First-principles data

When strontium indium tin nitride (Sr4InSnN2) (space group No. 38) is calculated with r2SCAN+rVV10, the Drude plasma frequency is 2.86 eV, the root-mean-square Fermi velocity is 5.61 ×10⁵ m/s, the ρλ is 38.6 ×10⁻¹⁶ Ω m², the ω_p,min is 0.35 eV, the plasma frequency along the direction where it is highest is 4.50 eV and the ρλ along the most favorable axis is 17.5 ×10⁻¹⁶ Ω m².
We ran SG4 on tantalum titanium silicide (TaTiSi2) (space group No. 38) and found that its heat of formation is -0.7 eV atom⁻¹.